DFT results

Ir$_{2}$Rh (P$\bar{3}$m1), (0001) slab, 19.8 Å film | HSEsol (remark: doubtful: it includes the strain energy of another functional's geometry) | surface energy per unit area 2.95 J/m²
CuMn2GeO6 (R3) | r²SCAN | formation enthalpy -1.71 eV/atom
Pd$_{4}$Zn$_{3}$Si (I4/mmm) | r²SCAN | Pd 4d orbital occupancy per atom 9.5 | palladium 4d band centre (filled states only, Fermi level at zero) -3.69 eV | Zn 3d orbital occupancy per atom 10 | zinc 3d band centre (filled states only, Fermi level at zero) -7.69 eV | Si 3p orbital occupancy per atom 3.1 | silicon 3p band centre (filled states only, Fermi level at zero) -4.49 eV
CuMnRhSe$_{4}$ (Imma) | r²SCAN | main component V$_{zz}$ of the EFG tensor at Cu -0.16 ×10²¹ V/m² | EFG asymmetry parameter η at the Cu site 0.88 | Cu NQCC (absolute value) 0.832 MHz | highest nuclear quadrupole resonance frequency of copper 0.466 MHz | main component V$_{zz}$ of the EFG tensor at Mn 0.64 ×10²¹ V/m² | EFG asymmetry parameter η at the Mn site 0.35
TiIr$_{7}$ (Fm$\bar{3}$m) | HSE | formation enthalpy -0.42 eV/atom
alpha-Y$_{2}$TiO$_{5}$, p-type carriers | r2SCAN with spin–orbit coupling | thermoelectric power at 600 K and a carrier density of 1e+18 cm⁻³ 749 uV/K | thermoelectric power at 600 K and a carrier density of 1e+19 cm⁻³ 550 uV/K | thermoelectric power at 600 K and a carrier density of 1e+20 cm⁻³ 352 uV/K | thermoelectric power at 600 K and a carrier density of 1e+21 cm⁻³ 151 uV/K
Mg2RhGa (P63/mmc), Pb substituting for Ga, 1 in 8 | PET-MAD-S 1.6 (machine-learned potential) | energy of substitution 0.92 eV
CaPt$_{3}$P (I4mm) | r²SCAN | worst-axis ρ$_{0λ}$ 17.0 ×10⁻¹⁶ Ω m²
W(PO$_{4}$)F (C2/c), at 300 K | r2SCAN+U | lattice thermal conductivity 3.6 W/mK | isotopically pure lattice thermal conductivity 3.6 W/mK | lattice thermal conductivity κ$_{L}$ for 100 nm grains 2.9 W/mK | lattice contribution to the thermal diffusivity 1.7 mm²/s | volumetric heat capacity at constant volume 2.08 MJ/(m³ K) | heat-capacity-weighted mean anharmonic linewidth relative to frequency (%) 2.4
Mg$_{4}$YSc$_{3}$Ir$_{2}$ (Amm2), -2.25% biaxial strain in the (010) plane | PET-OMAD-S (machine-learned potential) | lowest zone-centre optic mode frequency (negative when imaginary) 97.09 1/cm
TaS2I2 (P-1) | r2SCAN+rVV10 | Ta 5d orbital occupancy per atom 3.9 | S 3p orbital occupancy per atom 4.1 | I 5p orbital occupancy per atom 5.2 | band center ε_5p − E$_{VBM}$ of occupied I states -2.57 eV
CuZnGa$_{4}$ (I4/mcm) | r²SCAN | calculated band gap E$_{g}$ 0.00 eV
Ta2Ge (I4/mcm) | r²SCAN | mass per unit volume 14.35 g/cm^3 | nearest-neighbor distance averaged over all atoms 2.653 Å | unit-cell parameter a 6.194 Å | lattice constant c 5.243 Å | ⟨d$_{NN}$⟩ (Ge site, 10-fold coordination) 2.659 Å
CN3SO2F3 (P21/c) | r2SCAN+rVV10 | electron DOS effective mass 10 m_0 | effective density of states at the conduction band edge at 300 K 8.4e+20 cm⁻³ | splitting between the lowest and second-lowest conduction bands 0.00 eV | m$_{h}$ 13 m_0 | effective hole mass for density of states calculations 12 m_0 | valence-band effective DOS at 300 K 1.1e+21 cm⁻³
HfSnO$_{4}$ (Cmmm), $\mathrm{Cl_{O}}$, site 4i at 0 0.31 0, in the growth that favours it most | r2SCAN with HSE06 band edges (remark: further charges may be stable) | formation energy with the Fermi level at midgap 1.77 eV
Zr$_{4}$CoPt (I422) | optB88-vdW (remark: doubtful: it includes the strain energy of another functional's geometry) | formation enthalpy -0.54 eV/atom
SrMg$_{4}$Si$_{2}$ (P4$_{2}$/mnm) | r²SCAN | ε$_{1}$ at 633 nm 4.4 | imaginary part of the relative permittivity at 633 nm 25
Ca$_{2}$CuAuAs$_{2}$ (P$\bar{6}$m2) | r²SCAN | N(E$_{F}$) 0.022 per eV per atom
Ni$_{5}$IrGa$_{6}$ (C2/m), recoil-free γ-ray resonance absorption by iridium-193 | r²SCAN | isomer shift at Ir nuclei with respect to a metallic Ir absorber -0.59 mm/s
Sr$_{2}$Au$_{3}$Ga$_{4}$Si$_{2}$ (Cmmm) | r²SCAN | avg. Bader charge (Sr) 1.41 e | avg. Bader charge (Au) -1.21 e | avg. Bader charge (Ga) 0.44 e | avg. Bader charge (Si) -0.47 e
V$_{6}$W$_{5}$Ir (Immm) | r²SCAN | total magnetic moment per atom 0.00 Bohr magnetons per atom
Ti2W2AlC3 (P63/mmc) | GGA-PBEsol | mass per unit volume 9.57 g/cm^3 | E$_{compound}$ − E$_{competing}$ phases -5 meV/atom | DOS at the Fermi level 0.34 per eV per atom
PtSnTe (Pca2$_{1}$) | r2SCAN with spin–orbit coupling (remark: The undoped crystal's own electrons and holes change the coefficient by 10 μV/K or more up to 10¹⁹ per cm³ at 300 K, up to 10²⁰ at 600 K and up to 10²⁰ at 900 K, and the second set's often at heavier doping and lower temperature too. Those values hang on the gap, and on giving electrons and holes the same relaxation time. r2SCAN usually makes a gap too narrow. HSE06 gives these bands a gap of 0.17 eV) | undoped electrical conductivity over relaxation time at 300 K 0.74 ×10¹⁸ per Ω m s | undoped electrical conductivity over relaxation time at 600 K 3.6 ×10¹⁸ per Ω m s | undoped electrical conductivity over relaxation time at 900 K 8.4 ×10¹⁸ per Ω m s
FeNi (C2/m) | r²SCAN | Fe 3d orbital occupancy per atom 6.7 | iron 3d band centre (filled states only, Fermi level at zero) -2.96 eV | Ni 3d orbital occupancy per atom 8.8 | nickel 3d band centre (filled states only, Fermi level at zero) -2.36 eV